First-principles data

| Compound | Space group | Method | Remark | Result |
|---|---|---|---|---|
| KIn2Cl3 | Immm | LDA | - | unit cell volume 349.9 Å³; number of formula units Z 2 |
| Te$_3$Se$_5$ | Pm$\bar{3}$m | PBEsol | - | unit cell volume 201.3 Å³; number of atoms in the cell 8 |
| NiCrO$_2$ | P2$_1$/m | r2SCAN+U | - | unit cell volume 88.00 Å³; number of atoms in the cell 8 |
| Ga$_2$Al$_2$In$_3$P$_7$ | Imm2 | PET-OMat-S (machine-learned potential) | - | unit cell volume (28 atoms) 645.7 Å³; volume per atom 23.06 Å³ |
| PrScPt4 | F-43m | r2SCAN | - | cell volume 445.9 Å³; number of atoms in the cell 24 |
| Cl1 I2 Ir1 | No. 2 | r2SCAN+rVV10 | - | volume of the conventional unit cell (Z = 2) 234.8 Å³ |
| Y2Ge | Cmcm | r2SCAN | - | cell volume (Z = 4) 319.1 Å³ |
| Hf$_3$GeO | Cmcm | PBEsol | - | unit cell volume 314.4 Å³; number of formula units Z 4 |
| PdPtGe | P4/nmm | MACE-MPA-0 (machine-learned potential) | - | cell volume V 97.13 Å³; number of atoms in the cell 6 |
| Ti$_3$MoSi$_4$ | Pmmm | PET-MAD-S 1.6 (machine-learned potential) | - | cell volume V 115.5 Å³; number of formula units Z 1; volume per atom 14.44 Å³ |
| GeSi3O8 | Immm | PET-MAD-S 1.6 (machine-learned potential) | - | unit cell volume 196.0 Å³; number of formula units Z 2; volume per atom 8.167 Å³ |
| InSnS2 | R-3m | r2SCAN+rVV10 | - | unit cell volume (hexagonal axes) 276.1 Å³; number of formula units Z 3 |
| TaRh | P4/mmm | MACE-MPA-0 (machine-learned potential) | - | unit cell volume (2 atoms) 31.89 Å³ |
| Cu$_2$Ge$_2$O$_5$ | P2/m | r2SCAN | - | cell volume (Z = 8) 756.0 Å³ |
| FeGaCl$_6$ | R3 | rev-vdW-DF2 | doubtful: the run may have ended in a false, metastable or unconverged electronic or spin state | cell volume V (hexagonal axes, Z = 3) 514.9 Å³ |
| V$_2$O$_3$ | C2/c | r2SCAN+U+rVV10 | - | unit cell volume 201.4 Å³; number of atoms in the cell 20; volume per atom 10.07 Å³ |